Calculated properties

According to r2SCAN+rVV10, NiUSb<sub>2</sub> [P4/nmm] has a V/N of 21.9 Å3/atom.
At the PET-OMAD-S (machine-learned potential) level, Mg<sub>2</sub>SrN<sub>2</sub> [P-3m1] shows a V/N of 14.2 Å3/atom.